r²SCAN gives LaCu2Al3 (space group #191) a cell volume of 105.7 Å³ and a number of formula units Z of 1.